Calculated properties

According to r2SCAN, Ti₃RhGa₂ in P4/mmm has a bare conduction-electron plasma energy Ep of 3.36 eV, a lowest plasmon energy of 14.43 eV, a solar absorptance of an opaque sample of 44 %, a visible transmittance T_vis at a film thickness of 10 nm of 21 % and an average interband ε₂ between 800 and 2500 nm of 36.
At the r2SCAN level, Sc2TiCo5B2 in P4/mbm shows a formation energy per atom of -0.47 eV atom⁻¹.
According to r²SCAN+rVV10, the BaCaMnTe₃ (100) surface in Cmcm (terminated by BaCaMnTe₃ over BaCaMnTe₃, from the bulk band edges) has a surface ionisation energy of 4.78 eV.
According to r2SCAN, Ti5Sb3P in P63/mcm has a real part of the relative permittivity at 633 nm of -0.55 and an absorptive part ε2 of the complex permittivity for 633 nm light of 17.
According to r2SCAN, Sr₂IrNbO₆ in C2/m has a Nb NQCC (absolute value) of 5.28 MHz and a Nb NQR frequency ν_NQR (highest line) of 0.879 MHz.
According to DD-r²SCANH with spin-orbit coupling, BiGaO₃ in Pcca has a bandgap difference (lowest direct − fundamental, DD-r2SCANH) of 0.06 eV.
At the r2SCAN level, CrPd₃Cu in C2/c shows a zz component of the Cr electric-field-gradient tensor in its principal axis system of 0.46 ×10²¹ V/m², an EFG asymmetry (Cr) of 0.50, a Cr NQCC (absolute value) of 1.67 MHz, a Cr NQR frequency ν_NQR (highest line) of 0.868 MHz, a zz component of the Cu electric-field-gradient tensor in its principal axis system of -2.00 ×10²¹ V/m² and an EFG asymmetry (Cu) of 0.45.
According to PBEsol, Cd₅SSe₂Te₂ in I4mm has a formation energy per atom of -0.35 eV atom⁻¹.
At the r2SCAN level, Co3Ge in P63/mmc (remark: the magnetic order is undecided) shows a magnetic moment of 1.09 μB/atom.
At the r2SCAN level, La2TaO4Cl3 in Pmmn shows a nearest-neighbour bond length d(Ta–O) of 1.85 Å, a nearest-neighbour bond length d(La–O) of 2.29 Å, a nearest-neighbour bond length d(La–Cl) of 2.99 Å and a nearest-neighbour bond length d(O–Cl) of 3.06 Å.
At the PBEsol level, BaAl₂Te₄ in Cccm shows an electron effective mass of 0.30 m0.
At the r2SCAN level, MgCdS2 in I41/amd shows a root-mean-square displacement of Mg along one axis at 298 K of 0.105 Å, a root-mean-square displacement of Cd along one axis at 298 K of 0.100 Å and a root-mean-square displacement of S along one axis at 298 K of 0.092 Å.
At the r²SCAN+rVV10 level, CsMg4P3 in P4/mmm shows a ΔE_hull of 0.0 meV atom⁻¹, a crystal binding energy relative to isolated atoms of 3.15 eV atom⁻¹ and a ρ_calc of 2.70 g/cm^3.
According to r²SCAN with HSE06 band edges, an Al_Ti center in Hf₃TiO₈ in P1̄ (in the growth that favours it most) has a defect formation energy of the +1 charge state for EF at the valence band edge of 1.40 eV, a defect formation energy of the 0 charge state for EF at the valence band edge of 1.98 eV and a defect formation energy of the -1 charge state for EF at the valence band edge of 3.02 eV.
At the r²SCAN+rVV10 level, AuF₂ in Immm shows a root-mean-square displacement of Au along one axis at 0 K of 0.037 Å and a root-mean-square displacement of F along one axis at 0 K of 0.066 Å.
According to r2SCAN, the TiPtGa (101̄2) surface in P6₃/mmc (terminated by PtGa over 2 Ti) has a surface relaxation Δz of the outer Pt atoms (relative to the slab center, outward positive) of -0.31 Å and a surface relaxation Δz of the outer Ga atoms (relative to the slab center, outward positive) of -0.01 Å.